First-principles data

Ta2SrBa3O9 (P-3m1, trigonal), Y_Ta defect, substituted fraction x = 1/4
functional: r²SCAN
remark: doubtful
substitution energy E_sub: 4.86 eV

PtIrGe2 (P21/m, monoclinic)
functional: r²SCAN
orbital-resolved DOS at EF for Ir 5d (eV⁻¹ per Ir atom): 0.16
orbital-resolved DOS at EF for Pt 5d (eV⁻¹ per Pt atom): 0.094
orbital-resolved DOS at EF for Ge 4s (eV⁻¹ per Ge atom): 0.023
orbital-resolved DOS at EF for Ge 4p (eV⁻¹ per Ge atom): 0.11

Cs2Ba3Cu2Sb2S10 (C2/m)
functional: HSE
theoretical bandgap energy: 2.41 eV

In3La2Ca (P-3m1, trigonal)
functional: r²SCAN
bulk modulus: 47 GPa

proustite (silver orthothioarsenite)
functional: r²SCAN
density of states effective mass for electrons: 1.1 m₀
NC (300 K): 3e+19 cm^-3
gap to the next-higher conduction band: 0.46 eV
hole eff. mass: 0.57 m₀
valence-band density-of-states effective mass: 0.60 m₀
effective density of states in the valence band at 300 K: 1.2e+19 cm^-3

Al4SbSe3 (I4/mmm, tetragonal)
functional: r²SCAN
enthalpy of formation: -0.37 eV atom⁻¹

Ni2ZnCa2 (Immm, orthorhombic), (100) biaxial strain, ε = +1.6%
functional: MS2
density of states within about 0.2 eV of the Fermi energy: 0.500 states/eV per atom

Tl2H2I3Br (Fmm2, orthorhombic)
functional: GGA-PBEsol
hole effective mass (harmonic mean over directions): 0.412 m₀
arithmetic mean of the Voigt and Reuss shear moduli: 6.51 GPa
Young's modulus (Voigt–Reuss–Hill average): 17.14 GPa
highest Γ-point phonon frequency of the simulation cell: 1127 1/cm
TlHBr2–TlHI2 mixing energy (I4/mcm endmembers as reference): 3.168 meV/atom
Poisson's ratio (Voigt–Reuss–Hill average): 0.317

GaSn4 (C2/m)
functional: r²SCAN
width of the hyperbolic region: 0.00 eV
interband ε2 averaged over 800–2500 nm: 104

Zn6MgS6Se (R3m, rhombohedral), biaxially strained by +2% in the (0001) plane, cell otherwise fixed
functional: r²SCAN
hole effective mass (harmonic mean over directions): 0.481 m₀
strain energy Es: 8.273 meV/atom
avg. in-plane stress (+ = tension): 3.238 GPa

NiCuO2 (P63/mmc, hexagonal)
functional: r2SCAN+U
color coordinate L*: 53
a* coordinate in CIELAB color space: 16
b* (CIELAB color): 30
C*ab: 34

Li2PbPdCl8 (P-1)
functional: r2SCAN+rVV10
mean Bader atomic volume of lithium: 3.8 Å³
mean Bader atomic volume of lead: 24.8 Å³
mean Bader atomic volume of palladium: 12.6 Å³
mean Bader atomic volume of chlorine: 29.3 Å³

AuZnCuSiTe4 (I-4, tetragonal)
functional: HSE06+D3
enthalpy of formation: -0.16 eV atom⁻¹

Be2Si2As3P (C2, monoclinic)
functional: r²SCAN
electron mass in a direction 6° away from the perpendicular to the b–c plane: 0.26 m₀
effective mass mn* for electrons 6° away from the c axis: 0.55 m₀
me*[010]: 0.80 m₀

AlGa2AsTe3 (Cm, monoclinic), temp. 300 K
functional: r2SCAN+rVV10
κL along a: 4.7 W/mK
lattice thermal conductivity along [010]: 8.6 W/mK
κL along c: 4.4 W/mK

Au2CaO4 (I41/a, tetragonal), F_O defect, chemical potentials set by the host's decomposition products
functional: r2SCAN with HSE06 band edges
remark: further charges may be stable
formation energy in the +1 charge state with the Fermi level at the valence band maximum: 0.30 eV
formation energy in the 0 charge state with the Fermi level at the valence band maximum: 2.35 eV
formation energy in the -1 charge state with the Fermi level at the valence band maximum: 5.02 eV

CsNa3U4Mo2O20 (P-1)
functional: r²SCAN
number of electrons in occupied 4d states per Mo atom: 3.4
occupied Mo 4d band center relative to the valence band maximum: -4.65 eV
number of electrons in occupied 2p states per O atom: 4.6
occupied O 2p band center relative to the valence band maximum: -2.60 eV

TcCdAc2O6 (C2/m, monoclinic)
functional: r²SCAN
Tc spin moment magnitude (with SOC): 1.70 μB

In2Sr3Li (P-3m1, trigonal)
functional: r²SCAN
worst-axis ρ0λ: 42.7 ×10⁻¹⁶ Ω m²
spin polarization of the current: -15 %

VRb2PoSe2 (C2/m, monoclinic)
functional: r2SCAN+rVV10 shifted to the HSE06 gap
long-wavelength index of refraction: 2.31
ε∞: 5.32
RI at 589 nm: 2.62
long-wavelength refractive-index anisotropy: 0.469
birefringence Δn at 589 nm: 0.810
direct optical absorption onset E_onset at 1 μm⁻¹: 1.99 eV

AgKPo (P4/nmm, tetragonal)
functional: r2SCAN+rVV10
electron effective mass in the ab plane: 0.089 m₀
electron effective mass along c: 0.12 m₀

kappa-NiMo4Zr9
functional: r²SCAN
principal component of the electric field gradient at the nickel site: 6.51 ×10²¹ V/m²
nickel electric field gradient (EFG) asymmetry parameter: 0.00
absolute value of the nuclear quadrupole coupling constant of nickel: 25.5 MHz
highest zero-field quadrupole resonance frequency of the Ni nuclei: 12.8 MHz

rhombohedral lanthanum aluminium oxide (R-3c, rhombohedral), F_O–Mg_Al complex
functional: PBE0
remark: a level of F_O–Mg_Al may be missing
Eb (positive means attraction) for (F_O–Mg_Al)^•• from F_O^• + Mg_Al^•: 0.21 eV
Eb (positive means attraction) for (F_O–Mg_Al)^• from F_O^• + Mg_Al^×: 0.33 eV
Eb (positive means attraction) for (F_O–Mg_Al)^× from F_O^• + Mg_Al′: 0.41 eV

Ho5S7 (C2/m, monoclinic)
functional: r²SCAN
real part of the dielectric function at 633 nm: 4.2
imaginary part of the dielectric function at 633 nm: 1.4

Sr3P6O6N8 (P-3), Mn on Sr's site, site 2d at 1/3 2/3 0.12, in equilibrium with the phases into which the crystal would decompose
functional: r2SCAN with HSE06 band edges
remark: further charges may be stable
formation energy in the +2 charge state with the Fermi level at the valence band maximum: 3.23 eV
formation energy in the +1 charge state with the Fermi level at the valence band maximum: 3.19 eV
formation energy in the 0 charge state with the Fermi level at the valence band maximum: 2.90 eV
formation energy in the -1 charge state with the Fermi level at the valence band maximum: 7.53 eV
formation energy in the -2 charge state with the Fermi level at the valence band maximum: 12.04 eV
formation energy in the -3 charge state with the Fermi level at the valence band maximum: 17.07 eV

Cu8Sb (I4/mmm, tetragonal)
functional: r²SCAN
stiffness coefficient c11: 215 GPa
stiffness coefficient c12: 85.6 GPa
stiffness coefficient c13: 122 GPa
stiffness coefficient c33: 183 GPa
stiffness coefficient c44: 62.0 GPa
stiffness coefficient c66: 16.0 GPa

AlP (aluminum monophosphide) (F-43m, cubic)
functional: dielectric-dependent hybrid r2SCAN
theoretical bandgap energy: 2.58 eV
experiment: band gap 2.5 eV (sphalerite, 298 K)

TbZnB5O10 (P21/c)
functional: r²SCAN
principal component of the electric field gradient at the zinc site: 4.78 ×10²¹ V/m²
zinc electric field gradient (EFG) asymmetry parameter: 0.45
absolute value of the nuclear quadrupole coupling constant of zinc: 14.1 MHz
highest zero-field quadrupole resonance frequency of the Zn nuclei: 4.08 MHz

CrMg2Y3S8 (R-3m, rhombohedral)
functional: r²SCAN
average electron effective mass: 1.00 m₀

TlRbFr2Br6 (Fm-3m, cubic)
functional: HSE
theoretical bandgap energy: 2.75 eV

BiInNi6 (P4/mmm, tetragonal)
functional: r²SCAN
worst-axis ρ0λ: 28.0 ×10⁻¹⁶ Ω m²
spin polarization of the current: 7 %

ScAsS3 (Pnma, orthorhombic), free carriers (electrons)
functional: r2SCAN+SOC
remark: The undoped crystal's own electrons and holes change the coefficient by 10 μV/K or more up to 10¹⁸ per cm³ at 900 K, and the second set's often at heavier doping and lower temperature too. Those values hang on the gap, and on giving electrons and holes the same relaxation time. r2SCAN usually makes a gap too narrow. HSE06 gives these bands a gap of 1.58 eV
thermopower at 600 K for a doping level of 1e+18 cm⁻³: -648 μV K⁻¹
thermopower at 600 K for a doping level of 1e+19 cm⁻³: -449 μV K⁻¹
thermopower at 600 K for a doping level of 1e+20 cm⁻³: -249 μV K⁻¹
thermopower at 600 K for a doping level of 1e+21 cm⁻³: -37 μV K⁻¹